Simulation summary

[SOGGA] Pd2AuAl3 (P4/mmm): average volume per atom = 15 A^3/atom